First-principles data

compound & space group & case & theory & remark & result \\
\hline
tetragonal Pt$_3$Rh$_5$ & P4/mmm, No. 123 & - & DFT-r2SCAN & - & plasma frequency ω$_p$ 7.42 eV; rms Fermi velocity ⟨v_F²⟩^(1/2) 4.61 ×10⁵ m/s; bulk resistivity × electron mean free path 4.47 ×10⁻¹⁶ Ω m²; ω$_p$,min 6.75 eV; maximum Drude plasma frequency 7.73 eV; best-axis ρλ 4.01 ×10⁻¹⁶ Ω m² \\
triclinic C$_6$H$_{18}$Cl$_2$N$_2$O$_2$ & P$\bar{1}$, No. 2 & - & r2SCAN+rVV10 & - & stiffness coefficient c$_{44}$ 9.6 GPa; stiffness coefficient c$_{55}$ 7.8 GPa; stiffness coefficient c$_{66}$ 7.3 GPa; stiffness coefficient c$_{14}$ 1.3 GPa; stiffness coefficient c$_{15}$ 0.6 GPa; stiffness coefficient c$_{16}$ -1.5 GPa \\
Mn5GaS8 & F-43m & - & r2SCAN+SOC & - & magnetization due to electron spin 0.53 T \\
monoclinic Br$_2$Ga$_2$I$_4$Zr & C2/m, No. 12 & - & r2SCAN+rVV10 & - & per-atom electron population of the occupied Ga(4s) states 1.9; mean energy of the filled gallium 4s states measured from the valence band edge -3.31 eV; per-atom electron population of the occupied Ga(4p) states 1.0; per-atom electron population of the occupied Zr(4d) states 2.6; per-atom electron population of the occupied I(5p) states 5.2; mean energy of the filled iodine 5p states measured from the valence band edge -1.79 eV \\
triclinic C$_{11}$H$_{12}$FIN$_4$O$_3$ & P1, No. 1 & under an applied pressure of 2 GPa & DFT (LDA) & doubtful & m$_e$* 1.71 m_0 \\
orthorhombic GeO$_4$Sr$_2$ & Fddd, No. 70 & N$_{O}$ & r2SCAN with HSE06 band edges & - & emission bandwidth at 300 K for hole capture by a center of charge -1 0.62 eV \\
tetragonal Co$_3$P$_2$ & P$\bar{4}$m2, No. 115 & - & DFT-r2SCAN & - & formation energy per atom -0.40 eV/atom \\
orthorhombic Cu$_2$GeHgS$_2$Se$_2$ & Fmm2, No. 42 & - & DFT-r2SCAN & - & dE_g/dP 25.2 meV/GPa; theoretical band-gap deformation potential dE_g/d ln V -1.73 eV; theoretical derivative of the smallest direct gap with respect to ln V -1.87 eV; inverse volume compressibility 68.8 GPa \\
orthorhombic Li$_5$Mn$_7$O$_{16}$ & Pnnm, No. 58 & - & PBEsol+DMFT at 600 K & - & minimum of the magnetic-ion character at the VBM and at the CBM (DMFT, 0 if gapless or if the gap is set by a wide band) 31 % \\
orthorhombic B$_3$NbW$_2$ & Cmcm, No. 63 & - & DFT-r2SCAN & - & shear modulus 211 GPa; tensile modulus 521 GPa \\
KNO$_3$(11$\bar{2}$0) covered by MgCu$_2$(111) & - & - & r2SCAN+rVV10 with HSE06 band edges & this method failed a lab check: a barrier's change between two metals on one substrate & electron Schottky barrier 0.55 eV; hole Schottky barrier 4.51 eV \\
Ba$_3$P$_4$(110)/In$_4$Se$_3$(010) heterojunction & - & - & r2SCAN+rVV10 with HSE06 band edges & - & valence band offset E$_v$(Ba$_3$P$_4$) − E$_v$(In$_4$Se$_3$) -0.293 eV; conduction band offset E$_c$(Ba$_3$P$_4$) − E$_c$(In$_4$Se$_3$) 0.154 eV \\
monoclinic LaO$_8$RbW$_2$ & C2/m, No. 12 & F$_{O}$, Wyckoff position 4i (0.08, 0, 0.91) & r2SCAN with HSE06 band edges & - & zero-phonon line (ZPL) for hole capture at q = 0 4.20 eV; d$_{FC}$ (hole capture, initial charge state 0) 1.02 eV; average phonon energy ⟨ħω⟩ for hole trapping at a defect of charge 0 71 meV; lower limit of the Huang-Rhys parameter for hole capture at q = 0 14.4; classical barrier for nonradiative hole capture in charge state 0 2.48 eV; photoluminescence peak energy for radiative recombination of a valence-band hole with the defect in charge state 0 3.18 eV \\
orthorhombic CrIrP & Pnma, No. 62 & - & DFT-r2SCAN & - & volume per atom 13.7 Å³/atom \\
Li4CoH6 & P4/mnc & - & DFT-r2SCAN & - & avg. Bader charge (Li) 0.88 e; avg. Bader charge (Co) 0.15 e; avg. Bader charge (H) -0.61 e \\
rhombohedral Al$_2$B$_2$BaO$_7$ & R32, No. 155 & Ni$_{Al}$, in the growth regime where the defect forms most readily & r2SCAN with HSE06 band edges & - & midgap formation energy 1.47 eV \\